First-principles data

ErSc3O6 (space group Pcca) by DFT-PBEsol -> ρ 5.37 g/cm3
RbTbTe₂ (space group R-3m, No. 166) by DFT-PBE -> ρ 5.43 g/cm3, formation energy with respect to competing phases -126 meV/atom
orthorhombic lithium iron(II) chloride (space group Imma, No. 74) by r2SCAN+U -> ρ 2.51 g/cm3, formation energy with respect to competing phases -7 meV/atom
MoCrC2 (space group P-6m2) by DFT-PBE -> ρ 7.59 g/cm3, formation energy with respect to competing phases 92 meV/atom, cohesion energy 6.56 eV per atom, electronic DOS g(EF) 0.27 per eV per atom
half-Heusler LiMgSb (space group F-43m, No. 216) by DFT-r2SCAN -> ρ 3.48 g/cm3, formation energy with respect to competing phases -85 meV/atom, cohesion energy 2.65 eV per atom
PbAl₂S₄ (space group I422, No. 97) by r2SCAN+rVV10 -> ρ 4.04 g/cm3, formation energy with respect to competing phases 31 meV/atom, cohesion energy 4.37 eV per atom [experimental value: PbAl2S4 (tetragonal): density 4.08 g/cm³ (X-ray density)]
NiCoO(PO₄) (space group C2/c, No. 15) by r2SCAN+rVV10 -> ρ 4.73 g/cm3, formation energy with respect to competing phases 29 meV/atom, cohesion energy 5.26 eV per atom
KNi₂P (space group P6₃/mmc, No. 194) by DFT-r2SCAN -> ρ 4.14 g/cm3, cohesion energy 3.73 eV per atom, electronic DOS g(EF) 0.64 per eV per atom
L21 Ru₂TiGe by DFT-PBE -> ρ 9.53 g/cm3, formation energy with respect to competing phases -167 meV/atom, cohesion energy 6.31 eV per atom, electronic DOS g(EF) 0.03 per eV per atom
titania (space group Pbcn, No. 60) by DFT-r2SCAN -> ρ 4.29 g/cm3, formation energy with respect to competing phases 16 meV/atom, cohesion energy 6.77 eV per atom [experimental value: TiO2 (phase not stated): cohesive energy 435 kcal/mol; TiO2 (rutile, P42/mnm): density 4.23 g/cm³ (from specific gravity)]
K₂PtAs₂ (space group Cmcm, No. 63) by optB86b-vdW -> ρ 5.20 g/cm3, formation energy with respect to competing phases 153 meV/atom, electronic DOS g(EF) 0.74 per eV per atom
Ca₃Co₅O₁₀ (space group C2/m, No. 12) by r2SCAN+U -> ρ 4.95 g/cm3, formation energy with respect to competing phases 110 meV/atom
RhTe6Cl3 (space group R-3c) by r2SCAN+D4 -> ρ 5.52 g/cm3, formation energy with respect to competing phases -21 meV/atom
silver iodate (space group Pna2₁, No. 33) by DFT-PBEsol -> ρ 6.36 g/cm3 [experimental value: AgIO3 (orthorhombic, Pca21): density 5.89 g/cm³]
barium trisulfide (space group P-42₁m, No. 113) by r2SCAN+rVV10 -> ρ 3.95 g/cm3, formation energy with respect to competing phases -53 meV/atom, cohesion energy 4.18 eV per atom [experimental value: density 3.94 g/cm³ (single crystal, X-ray density, X-ray diffraction)]
K₂TlF₃ (space group I4/mmm, No. 139) by r2SCAN+rVV10 -> ρ 4.85 g/cm3, formation energy with respect to competing phases 26 meV/atom, cohesion energy 3.72 eV per atom
BaCa3Cu (space group Cmcm) by DFT-PBE -> ρ 2.74 g/cm3, formation energy with respect to competing phases 36 meV/atom, cohesion energy 2.26 eV per atom, electronic DOS g(EF) 1.10 per eV per atom
Ir₂Zn₃ (space group R-3m, No. 166) by DFT-r2SCAN -> ρ 13.83 g/cm3, cohesion energy 3.89 eV per atom, electronic DOS g(EF) 0.42 per eV per atom
TlSbSe₂ (space group R3m, No. 160) by DFT-r2SCAN -> ρ 6.89 g/cm3, formation energy with respect to competing phases 15 meV/atom, cohesion energy 2.80 eV per atom
LaCd₂O₂(AsO₄) (space group Cmc2₁, No. 36) by DFT-r2SCAN -> ρ 6.20 g/cm3, formation energy with respect to competing phases 81 meV/atom, cohesion energy 4.58 eV per atom
ordered PbBr₀.₅Cl₁.₅ (space group R3m, No. 160) by r2SCAN+rVV10 -> ρ 5.67 g/cm3, formation energy with respect to competing phases 52 meV/atom, cohesion energy 3.26 eV per atom
tungsten oxytrichloride (space group Immm, No. 71) by r2SCAN+rVV10 -> ρ 4.56 g/cm3, formation energy with respect to competing phases 8 meV/atom, cohesion energy 4.51 eV per atom
ordered Cs₀.₅Na₀.₅P (space group P2₁2₁2₁, No. 19) by r2SCAN+rVV10 -> ρ 3.17 g/cm3, formation energy with respect to competing phases 66 meV/atom, cohesion energy 2.75 eV per atom
Hf₃Ta₃SiAs₂ (space group P-62m, No. 189) by DFT-PBEsol -> ρ 13.39 g/cm3, electronic DOS g(EF) 1.23 per eV per atom
rhombohedral Sb (space group R-3m) by optB86b-vdW -> ρ 6.52 g/cm3, formation energy with respect to competing phases 0 meV/atom, electronic DOS g(EF) 0.06 per eV per atom [experimental value: density 6.7 g/cm³ (antimony, A7 (arsenic type))]
AlPO4 (space group Fddd) by r2SCAN+rVV10 -> ρ 1.64 g/cm3, formation energy with respect to competing phases 49 meV/atom, cohesion energy 5.95 eV per atom [experimental value: AlPO4 (phase not stated): density 2.57 g/cm³ (single crystal)]
Tl₂Ni₃F₈ (space group R-3m, No. 166) by r2SCAN+rVV10 -> ρ 6.02 g/cm3, formation energy with respect to competing phases 69 meV/atom, cohesion energy 4.16 eV per atom
KCo₂Sn₂ (space group I4/mmm, No. 139) by DFT-r2SCAN -> ρ 5.90 g/cm3, formation energy with respect to competing phases 216 meV/atom, cohesion energy 3.30 eV per atom, electronic DOS g(EF) 0.53 per eV per atom
MgNiO3 (space group P6322) by r2SCAN+U -> ρ 4.40 g/cm3
lithium orthothiophosphate (space group I-43m, No. 217) by DFT-r2SCAN -> ρ 2.09 g/cm3, formation energy with respect to competing phases 64 meV/atom, cohesion energy 3.49 eV per atom
Mg₂Ru₄SnSb (space group R-3m, No. 166) by DFT-r2SCAN -> ρ 9.34 g/cm3, cohesion energy 4.48 eV per atom, electronic DOS g(EF) 0.828 per eV per atom
Ni₅O₆ (space group C2/m, No. 12) by DFT-r2SCAN -> ρ 6.21 g/cm3, cohesion energy 4.77 eV per atom